Computed values

Formula  Symmetry  Method  Result
rhombohedral Nb$_{7}$Ni  #166  GFN1-xTB (tight binding)  volume of the unit cell (hexagonal axes) 893.2 Å³; number of atoms in the cell 48
hexagonal CaHgSn  #186  PET-OMat-S (machine-learned potential)  volume of the unit cell 163.2 Å³; number of atoms in the cell 6
tetragonal VIr  -  MACE-MPA-0 (machine-learned potential)  volume of the unit cell (2 atoms) 27.64 Å³
cubic Ba$_{2}$SrScO$_{6}$  #225  PET-OMat-S (machine-learned potential)  volume of the unit cell 702.5 Å³; number of formula units Z 4
Heusler CrNi$_{2}$Al  -  GGA-PBEsol  volume of the unit cell (Z = 4) 186.7 Å³
C22H32O4  P-1  rVV10  volume of the unit cell 459.8 Å³; number of atoms in the cell 58; volume per atom 7.928 Å³
tetragonal Pb$_{2}$SeTe  #123  r2SCAN meta-GGA  volume of the unit cell 129.4 Å³; number of formula units Z 1
HfTiAsP  P-6m2  r2SCAN meta-GGA  volume of the unit cell (8 atoms) 140.0 Å³
Ag2MgSiO4  I-4  r2SCAN meta-GGA  volume of the unit cell (16 atoms) 207.1 Å³
C15 PuCo$_{2}$  #227  r2SCAN meta-GGA  volume of the unit cell 364.3 Å³; number of atoms in the cell 24
Zr2S3Se  P3m1  rev-vdW-DF2  volume of the unit cell (6 atoms) 138.1 Å³; volume per atom 23.02 Å³
monoclinic BaMg$_{2}$Cu$_{2}$  #12  r2SCAN meta-GGA  volume of the unit cell (10 atoms) 246.7 Å³; volume per atom 24.67 Å³
orthorhombic Nb$_{3}$Ru  #63  r2SCAN meta-GGA  volume of the unit cell 267.2 Å³; number of atoms in the cell 16
KNaLaNbO5  P4/nmm  r2SCAN meta-GGA  volume of the unit cell 277.4 Å³; number of formula units Z 2
orthorhombic MgZn$_{3}$Se$_{2}$Te$_{2}$  #25  optPBE-vdW  volume of the unit cell (8 atoms) 222.0 Å³; volume per atom 27.75 Å³
orthorhombic Mg$_{2}$ZnIn$_{2}$GaAs$_{3}$Se$_{3}$  #25  r2SCAN meta-GGA  volume of the unit cell 310.6 Å³; number of formula units Z 1
monoclinic Na$_{2}$U$_{3}$Po$_{6}$  #12  r²SCAN+rVV10  volume of the unit cell (Z = 2) 806.7 Å³
La4NiPt3Bi4  P-43m  r2SCAN meta-GGA  volume of the unit cell (Z = 1) 326.7 Å³; volume per atom 27.23 Å³
Ru4HfTiSi4  P4/mmm  GGA-PBEsol  volume of the unit cell 150.0 Å³; number of formula units Z 1
cubic Y$_{3}$FeSb  #221  HSE06 hybrid DFT  volume of the unit cell (5 atoms) 130.4 Å³
Ca2Pd4SiGeP2  Amm2  BEEF-vdW  volume of the unit cell 359.3 Å³; number of formula units Z 2; volume per atom 17.96 Å³
Cu2ZnSnS2Te2  Fmm2  PET-MAD-S 1.6 (machine-learned potential)  volume of the unit cell 769.3 Å³; number of atoms in the cell 32
trigonal La$_{3}$PTe$_{2}$  #164  r²SCAN+rVV10  volume of the unit cell 189.3 Å³; number of formula units Z 1
monoclinic RaCuS$_{3}$  #4  r²SCAN+rVV10  volume of the unit cell (Z = 2) 253.1 Å³